First-principles data

[r²SCAN] L12 FeNi3 in Pm-3m: cell volume V = 43.40 Å³, number of formula units Z = 1
[r²SCAN] ZnB2O4 in I-4: volume of the unit cell (Z = 2) = 116.1 Å³, volume per atom = 8.290 Å³
[r2SCAN+rVV10] ordered K2Sn0.5Ge0.5SeTe in Pm: volume of the conventional unit cell = 367.1 Å³, number of atoms in the cell = 10
[PBE] Sm3NiGaS7 in P63: unit cell volume = 511.4 Å³, number of formula units Z = 2